Calculated properties

compound  space group  method  result
Pnma SrIn2O4(100) on P3121 BaZnO2(10-10)  -  r2SCAN+rVV10  work of separation 2.28 J/m²; shortest distance across 2.01 Å; interface dipole 1.10 eV
ordered HgSe<sub>0.75</sub>S<sub>0.25</sub>  Amm2  DFT-r2SCAN  longest distance from S to its first shell of neighbours 2.647 Å